{"compound": "LaAc2P3", "space_group": "Immm", "method": "r2SCAN+SOC", "spin-orbit split-off energy [eV]": 0.19, "spin-orbit-induced spin splitting in the valence band [meV]": 0.00, "spin-splitting coefficient αVB [eV Å]": 0.00, "conduction-electron spin splitting [meV]": 0.00, "k-linear conduction-band spin-splitting coefficient [eV Å]": 0.00}
{"compound": "ZnInAlS4", "space_group": "I-4", "method": "r2SCAN+SOC", "spin-orbit split-off energy [eV]": 0.064, "spin-orbit-induced spin splitting in the valence band [meV]": 0.00, "conduction-electron spin splitting [meV]": 0.00}
{"compound": "La2ZnSe4", "space_group": "Fd-3m", "method": "r2SCAN+SOC", "spin-orbit split-off energy [eV]": 0.35, "spin-orbit-induced spin splitting in the valence band [meV]": 0.00, "spin-splitting coefficient αVB [eV Å]": 0.00, "conduction-electron spin splitting [meV]": 0.00, "k-linear conduction-band spin-splitting coefficient [eV Å]": 0.00}
{"compound": "cubic BaTiO3", "space_group": "Pm-3m", "method": "r2SCAN+SOC", "spin-orbit split-off energy [eV]": 0.018, "spin-orbit-induced spin splitting in the valence band [meV]": 0.00, "spin-splitting coefficient αVB [eV Å]": 0.00, "split-off gap in the conduction band [eV]": 0.032, "conduction-electron spin splitting [meV]": 0.00}